Computed values

ZrRu₂ [Fd3̄m] by r²SCAN → ε″ (interband, 0.5 eV) 121, ε″ (interband, 0.75 eV) 94, ε″ (interband, 1 eV) 81, ε″ (interband, 1.25 eV) 74, ε″ (interband, 1.5 eV) 58, ε″ (interband, 2 eV) 50